HSE06 hybrid DFT run on NaLaTl2I6 [R3] finished: heat of formation = -1.34 eV per atom
r2SCAN meta-GGA run on TaBe₄NaO₇ [P6₃mc] finished: bulk modulus B = 207 GPa
r2SCAN's bands fitted to HSE06's (with spin-orbit coupling) run on InBi₃Se₆ [R3m], temperature: 900, bands: hse06, doping: 19 finished: HSE06+SOC band gap of the bands used (negative for band overlap) = 0.30 eV
HSE06 + SOC run on Ag2CuSbS4 [I-42m] finished: effective mass of holes mh along the highest-mass direction = 0.68 m_e, hole DOS effective mass = 1.0 m_e, effective DOS Nv (T = 300 K) = 2.7e+19 cm^-3